Calculated properties

wurtzite-derived N<sub>3</sub>PZn<sub>2</sub> was studied in optB86b-vdW, where its cell volume equals 253.4 Å³, its number of formula units Z equals 4 and its volume per atom equals 10.56 Å³.